DFT results

In$_2$GaP$_2$As in P3m1, no. 156 was studied in LDA, where its cell volume V equals 144.1 Å³, its number of formula units Z equals 1 and its volume per atom equals 24.02 Å³. Within rigid-ion Morse (force field), SiO$_2$ in Ama2, no. 40 (remark: doubtful) is found to have a cell volume V (Z = 8) of 408.3 Å³. Within GGA-PBEsol, VWGe$_4$ in C2/m, no. 12 is found to have a cell volume V (Z = 2) of 175.1 Å³ and a volume per atom of 14.59 Å³. NaCoCl$_3$ in Cmcm, no. 63 was studied in GGA-PBEsol, where its cell volume V equals 382.5 Å³ and its number of formula units Z equals 4.